Calculated properties

LuHfB4 (Pmmm) was studied in PBEsol, where its cell volume V (6 atoms) equals 61.55 Å³. TiHf3Ca2Ba2O12 (P-4) was studied in LDA, where its cell volume (20 atoms) equals 255.6 Å³ and its volume per atom equals 12.78 Å³. Within r2SCAN+U+rVV10, MnNa2F5 (P-1) is found to have a cell volume V (32 atoms) of 442.6 Å³. Within r2SCAN+rVV10, Ga3InSb4 (Pmn2_1) is found to have a volume of the unit cell of 477.8 Å³ and a number of atoms in the cell of 16. Within r2SCAN, Sr4CaCdP2Bi2 (P4/mmm) is found to have a unit cell volume (Z = 1) of 345.7 Å³. SnMn4N4 (P-43m) was studied in PET-OMat-S (machine-learned potential), where its cell volume (9 atoms) equals 118.8 Å³ and its volume per atom equals 13.20 Å³. CsAgBr3 (C2221) was studied in r2SCAN, where its volume of the conventional unit cell equals 1337 Å³ and its number of formula units Z equals 8. Within r2SCAN, Ta2WNb2 (I4mm) is found to have a unit cell volume (Z = 2) of 175.3 Å³. K2Na3B3 (P4mm) was studied in r2SCAN, where its unit cell volume equals 2586 Å³, its number of atoms in the cell equals 80 and its volume per atom equals 32.33 Å³. Within r2SCAN, InNb4Ti (Cm) is found to have a conventional cell volume of 221.0 Å³, a number of formula units Z of 2 and a volume per atom of 18.42 Å³. Within r2SCAN, Ti3Zr5Pb8O24 (Pm) is found to have a volume of the unit cell of 558.4 Å³, a number of formula units Z of 1 and a volume per atom of 13.96 Å³. Within r2SCAN, Al3AgMg (P-1) is found to have a unit cell volume of 178.2 Å³ and a number of formula units Z of 2. Within r2SCAN, CrMgSe2 (P4/mmm) is found to have a volume of the conventional unit cell of 78.52 Å³ and a number of formula units Z of 1. Within r2SCAN+D3(BJ), RbHS (P21/m) is found to have a cell volume of 154.3 Å³ and a number of atoms in the cell of 6. hexagonal WC (P-6m2) was studied in r2SCAN+rVV10, where its unit-cell volume (2 atoms) equals 20.72 Å³. Within SevenNet-0 (machine-learned potential), GaAl3InCuO8 (R3m) is found to have a cell volume V (hexagonal axes, Z = 3) of 440.2 Å³.